## IrLa6O12 (R-3)
r²SCAN results
average second-order on-site IFC of La atoms: 195 N/m
average second-order on-site IFC of Ir atoms: 626 N/m
average second-order on-site IFC of O atoms: 142 N/m

## yttrium carbodiimide (R-3c)
r²SCAN results
average second-order on-site IFC of Y atoms: 211 N/m
average second-order on-site IFC of C atoms: 893 N/m
average second-order on-site IFC of N atoms: 514 N/m

## base-centered orthorhombic (BCO) nitinol
r²SCAN results
average second-order on-site IFC of Ti atoms: 137 N/m
average second-order on-site IFC of Ni atoms: 120 N/m

## Ba2FeGe2O7 (P-421m)
r2SCAN+U results
average second-order on-site IFC of Ba atoms: 92 N/m
average second-order on-site IFC of Fe atoms: 171 N/m
average second-order on-site IFC of Ge atoms: 585 N/m
average second-order on-site IFC of O atoms: 222 N/m

## cubic dizirconium carbide
r²SCAN results
average second-order on-site IFC of Zr atoms: 218 N/m
average second-order on-site IFC of C atoms: 207 N/m

## NaTl2RhF6 (Fm-3m)
r²SCAN results
average second-order on-site IFC of Na atoms: 65 N/m
average second-order on-site IFC of Tl atoms: 30 N/m
average second-order on-site IFC of Rh atoms: 588 N/m
average second-order on-site IFC of F atoms: 109 N/m

## CuBa2F6 (Cmce)
r²SCAN results
average second-order on-site IFC of Ba atoms: 104 N/m
average second-order on-site IFC of Cu atoms: 264 N/m
average second-order on-site IFC of F atoms: 82 N/m

## AgInP2Se6 (P-31c)
r2SCAN+rVV10 results
average second-order on-site IFC of Ag atoms: 23 N/m
average second-order on-site IFC of In atoms: 98 N/m
average second-order on-site IFC of P atoms: 281 N/m
average second-order on-site IFC of Se atoms: 119 N/m

## Fe2Ta4N (Fd-3m)
r²SCAN results
average second-order on-site IFC of Ta atoms: 254 N/m
average second-order on-site IFC of Fe atoms: 176 N/m
average second-order on-site IFC of N atoms: 252 N/m

## ZnYCsSe3 (Cmcm)
r2SCAN+rVV10 results
average second-order on-site IFC of Cs atoms: 29 N/m
average second-order on-site IFC of Y atoms: 121 N/m
average second-order on-site IFC of Zn atoms: 94 N/m
average second-order on-site IFC of Se atoms: 100 N/m

## copper(II) hexafluorozirconate (P-1)
r²SCAN results
average second-order on-site IFC of Cu atoms: 225 N/m
average second-order on-site IFC of Zr atoms: 455 N/m
average second-order on-site IFC of F atoms: 120 N/m

## RhInCa2O6 (P2_1/c)
r²SCAN results
average second-order on-site IFC of Ca atoms: 117 N/m
average second-order on-site IFC of In atoms: 249 N/m
average second-order on-site IFC of Rh atoms: 554 N/m
average second-order on-site IFC of O atoms: 170 N/m

## Ge5Te6 (R-3m)
r2SCAN+rVV10 results
average second-order on-site IFC of Ge atoms: 61 N/m
average second-order on-site IFC of Te atoms: 77 N/m

## Ho3ScO6 (R-3)
r²SCAN results
average second-order on-site IFC of Ho atoms: 271 N/m
average second-order on-site IFC of Sc atoms: 260 N/m
average second-order on-site IFC of O atoms: 181 N/m

## PdBiTe (P2_13)
r2SCAN+rVV10 results
average second-order on-site IFC of Bi atoms: 106 N/m
average second-order on-site IFC of Pd atoms: 111 N/m
average second-order on-site IFC of Te atoms: 104 N/m

## VBiSrO5 (P-1)
r²SCAN results
average second-order on-site IFC of Sr atoms: 106 N/m
average second-order on-site IFC of Bi atoms: 225 N/m
average second-order on-site IFC of V atoms: 807 N/m
average second-order on-site IFC of O atoms: 209 N/m

## AgY5Se8 (F-43m)
r2SCAN+rVV10 results
average second-order on-site IFC of Ag atoms: 42 N/m
average second-order on-site IFC of Y atoms: 127 N/m
average second-order on-site IFC of Se atoms: 99 N/m

## nickel monophosphide (Pbca)
r²SCAN results
average second-order on-site IFC of Ni atoms: 168 N/m
average second-order on-site IFC of P atoms: 179 N/m

## ZrCa6Se8 (Fm-3m)
r2SCAN+rVV10 results
average second-order on-site IFC of Ca atoms: 83 N/m
average second-order on-site IFC of Zr atoms: 137 N/m
average second-order on-site IFC of Se atoms: 94 N/m

## VBaF6 (P-1)
r2SCAN+U results
average second-order on-site IFC of Ba atoms: 81 N/m
average second-order on-site IFC of V atoms: 552 N/m
average second-order on-site IFC of F atoms: 122 N/m

## Ga4BaSb2O12 (I4/m)
r²SCAN results
average second-order on-site IFC of Ba atoms: 60 N/m
average second-order on-site IFC of Ga atoms: 285 N/m
average second-order on-site IFC of Sb atoms: 611 N/m
average second-order on-site IFC of O atoms: 241 N/m

## Ga2AgAsSe2 (I-4m2)
r2SCAN+rVV10 results
average second-order on-site IFC of Ag atoms: 53 N/m
average second-order on-site IFC of Ga atoms: 151 N/m
average second-order on-site IFC of As atoms: 193 N/m
average second-order on-site IFC of Se atoms: 128 N/m

## Al6Ge5 (R-3c)
r²SCAN results
average second-order on-site IFC of Al atoms: 106 N/m
average second-order on-site IFC of Ge atoms: 138 N/m

## Al12Mo (Im-3)
r²SCAN results
average second-order on-site IFC of Mo atoms: 268 N/m
average second-order on-site IFC of Al atoms: 99 N/m

## CrZn2MgN4 (Pmn2_1)
r²SCAN results
average second-order on-site IFC of Mg atoms: 155 N/m
average second-order on-site IFC of Zn atoms: 148 N/m
average second-order on-site IFC of Cr atoms: 679 N/m
average second-order on-site IFC of N atoms: 271 N/m

## Sr3P3N7 (P2/c)
r²SCAN results
average second-order on-site IFC of Sr atoms: 105 N/m
average second-order on-site IFC of P atoms: 755 N/m
average second-order on-site IFC of N atoms: 369 N/m

## La2Ni2In (P4/mbm)
r²SCAN results
average second-order on-site IFC of La atoms: 75 N/m
average second-order on-site IFC of Ni atoms: 32 N/m
average second-order on-site IFC of In atoms: 60 N/m

## Ge2P2S6 (P2_1/c)
r²SCAN results
average second-order on-site IFC of Ge atoms: 86 N/m
average second-order on-site IFC of P atoms: 360 N/m
average second-order on-site IFC of S atoms: 144 N/m

## ScCu3S3 (R-3)
r²SCAN results
average second-order on-site IFC of Cu atoms: 56 N/m
average second-order on-site IFC of Sc atoms: 97 N/m
average second-order on-site IFC of S atoms: 136 N/m

## AlPd2 (Pnma)
r²SCAN results
average second-order on-site IFC of Pd atoms: 137 N/m
average second-order on-site IFC of Al atoms: 112 N/m

## Na4Li5(BO3)3 (C2/c)
r²SCAN results
average second-order on-site IFC of Na atoms: 56 N/m
average second-order on-site IFC of Li atoms: 90 N/m
average second-order on-site IFC of B atoms: 623 N/m
average second-order on-site IFC of O atoms: 300 N/m

## Li12Na3RbSi4O16 (I4/m)
r²SCAN results
average second-order on-site IFC of Rb atoms: 59 N/m
average second-order on-site IFC of Na atoms: 47 N/m
average second-order on-site IFC of Li atoms: 85 N/m
average second-order on-site IFC of Si atoms: 751 N/m
average second-order on-site IFC of O atoms: 268 N/m